{"compound": "tetragonal Pu2Rh2In(1 0 0)", "space_group": "P4/mbm, #127", "system": "7.4 Å film", "method": "PBEsol", "mean distance to the nearest neighbour [Å]": 2.702, "distance between the film's outermost nuclei [Å]": 6.115, "shortest distance between two atoms [Å]": 2.672}
{"compound": "cubic MnTiF6(0 0 1)", "space_group": "Fm-3m, #225", "system": "7.9 Å film", "method": "HSE06", "mean distance to the nearest neighbour [Å]": 1.881, "distance between the film's outermost nuclei [Å]": 7.887, "shortest distance between two atoms [Å]": 1.747}
{"compound": "CdWN2", "space_group": "P63mc", "system": "on the lattice of ZnWN2", "method": "r²SCAN", "mean distance to the nearest neighbour [Å]": 1.995, "mean distance from the Cd site to its first shell of neighbours [Å]": 1.936}
{"compound": "trigonal CaIrRhO6", "space_group": "P312, #149", "system": "on the lattice of BaIrRhO6", "method": "PBEsol", "mean distance to the nearest neighbour [Å]": 2.022, "mean distance from the Ca site to its 6 nearest neighbours [Å]": 2.592}